Task: estimate the r2SCAN+rVV10 result for Ba2BiTaO6 (C2/m).
Answer: conventional cell volume 312.2 Å³ and number of formula units Z 2

Task: estimate the SCAN result for cubic OPbSc₃ (Pm3̄m, No. 221).
Answer: unit cell volume 89.12 Å³ and number of formula units Z 1

Q: What does PBEsol give for orthorhombic CuIr₃ (Pmmm, No. 47)?
A: The cell volume is 53.91 Å³ and the number of formula units Z is 1.

Q: What does PBEsol give for orthorhombic GeO₄Si (C222₁, No. 20)?
A: The unit cell volume is 347.2 Å³, the number of formula units Z is 4 and the volume per atom is 14.47 Å³.